First-principles data

## Na₄O₅W [P-1]
r2SCAN shifted to the HSE06 gap results
photon energy at which the direct absorption coefficient reaches 1 μm⁻¹: 5.12 eV
calculated blueshift of the absorption onset from the bandgap: 0.08 eV
photon energy at which the direct absorption coefficient reaches 10 μm⁻¹: 5.36 eV
absorption coefficient at 589 nm from direct transitions: 0.00 per μm
ideal PCE at 0.5 μm absorber thickness (direct transitions only): 0.0 %

## C16H14N4NiO6S4 [P-1]
r2SCAN+rVV10 shifted to the HSE06 gap results
photon energy at which the direct absorption coefficient reaches 1 μm⁻¹: 2.81 eV
calculated blueshift of the absorption onset from the bandgap: 0.17 eV
photon energy at which the direct absorption coefficient reaches 10 μm⁻¹: 2.88 eV
absorption coefficient at 589 nm from direct transitions: 0.00 per μm
ideal PCE at 0.5 μm absorber thickness (direct transitions only): 6.0 %

## Na2MnP2O7 [P-1]
r2SCAN+U shifted to the HSE06 gap results
photon energy at which the direct absorption coefficient reaches 1 μm⁻¹: 6.23 eV
calculated blueshift of the absorption onset from the bandgap: 0.96 eV
photon energy at which the direct absorption coefficient reaches 10 μm⁻¹: 7.52 eV
absorption coefficient at 589 nm from direct transitions: 0.00 per μm
ideal PCE at 0.5 μm absorber thickness (direct transitions only): 0.0 %

## CaO₇Si₂Th [C2]
r2SCAN shifted to the HSE06 gap results
photon energy at which the direct absorption coefficient reaches 1 μm⁻¹: 6.91 eV
calculated blueshift of the absorption onset from the bandgap: 0.56 eV
photon energy at which the direct absorption coefficient reaches 10 μm⁻¹: 7.42 eV
absorption coefficient at 589 nm from direct transitions: 0.00 per μm
ideal PCE at 0.5 μm absorber thickness (direct transitions only): 0.0 %